[r2SCAN+rVV10] Ag2ZnIn (Fm-3m): unit cell volume (16 atoms) = 278.2 Å³, volume per atom = 17.39 Å³
[r2SCAN] Mn₃Zn₁₁ (Immm) (remark: doubtful): conventional cell volume = 409.6 Å³, number of atoms in the cell = 28
[r2SCAN+D4] Bi₆O₇Se₂ (C2): unit cell volume (Z = 2) = 561.6 Å³, volume per atom = 18.72 Å³
[Hartree-Fock] Sc₄P₃Bi (Pm-3m): cell volume = 184.5 Å³, number of formula units Z = 1, volume per atom = 23.06 Å³
[EAM (force field)] Fe4CoNi3 (I4/mmm): cell volume V (16 atoms) = 181.6 Å³
[PET-OMat-S (machine-learned potential)] Sc₂HfZr₂Co₂ (P1): conventional cell volume (Z = 2) = 273.1 Å³
[r2SCAN+rVV10] Ba₆SbI₅ (C2/m): unit-cell volume (Z = 2) = 1012 Å³, volume per atom = 42.17 Å³
[r2SCANh] AlSbTe (Pm): unit cell volume (6 atoms) = 215.8 Å³
[MACE-MPA-0 (machine-learned potential)] Ag₂La₂Si₃O₁₀ (I4/mmm): conventional cell volume (Z = 2) = 388.2 Å³
[r2SCAN] PbHfGe₂O₇ (C2): cell volume (Z = 2) = 305.4 Å³, volume per atom = 13.88 Å³
[r2SCAN+rVV10] CaMn₂O₈ (P-3m1): cell volume (Z = 1) = 154.2 Å³
[PET-OMat-S (machine-learned potential)] HfZrSi₃Ge (Cm): unit cell volume = 408.8 Å³, number of formula units Z = 4
[MEAM (force field)] copper: cell volume V (4 atoms) = 47.17 Å³
[r2SCAN] Y₃Te₂S₂ (C2/m): unit-cell volume (Z = 2) = 418.9 Å³
[r2SCAN] Ag2PbSiS2Se2 (C2): cell volume V (Z = 2) = 383.4 Å³, volume per atom = 23.96 Å³
[LAK] aluminum oxychloride (Pmmn): unit cell volume = 89.76 Å³, number of formula units Z = 2, volume per atom = 14.96 Å³
[HISS] Nb₃Mo₃PbGe (R3): conventional cell volume (hexagonal axes, Z = 3) = 398.9 Å³
[rSCAN] TaCu2Al (P4mm): unit-cell volume = 55.63 Å³, number of formula units Z = 1
[HSE06] magnesium orthosilicate (Cmc2₁): unit cell volume = 242.0 Å³, number of formula units Z = 4, volume per atom = 8.643 Å³
[r2SCAN] La6Pb3O2 (I4/mmm): cell volume V (22 atoms) = 653.7 Å³
[PBEsol] NbW₃ (Immm): volume of the conventional unit cell = 257.0 Å³, number of formula units Z = 4
[PBEsol] Cd₄Zn₂Al (I4/mmm): conventional cell volume (Z = 2) = 278.3 Å³
[LDA] LiBiO2 (R-3m): cell volume V (hexagonal axes, Z = 3) = 156.0 Å³, volume per atom = 13.00 Å³
[r2SCAN] Mo₂Ir₃Co₃ (P-6m2): unit cell volume (8 atoms) = 106.4 Å³